{"compound": "orthorhombic aluminum fluoride", "space_group": "Cmcm", "system": "S replacing F (SF), Wyck. 16h, x/a = 0.18, y/b = 0.11, z/c = 0.53, allowed chemical potentials that minimize the defect's E_f", "method": "r2SCAN with HSE06 band edges", "remark": "further charges may be stable", "defect formation energy E^f for a mid-gap Fermi level [eV]": 2.43}
{"compound": "cubic sodium thioarsenite", "space_group": "P213", "system": "Ge replacing As (GeAs), in the growth regime where the defect forms most readily", "method": "r2SCAN with HSE06 band edges", "defect formation energy E^f for a mid-gap Fermi level [eV]": 0.90}
{"compound": "orthorhombic dibarium silicide", "space_group": "Pnma", "system": "P replacing Si (PSi), in the growth regime where the defect forms most readily", "method": "r2SCAN with HSE06 band edges", "remark": "further charges may be stable", "defect formation energy E^f for a mid-gap Fermi level [eV]": -0.05}
{"compound": "orthorhombic BaCl2·H2O", "space_group": "Pnma", "system": "N replacing O (NO), in the growth regime where the defect forms most readily", "method": "r2SCAN with HSE06 band edges", "defect formation energy E^f for a mid-gap Fermi level [eV]": 3.22}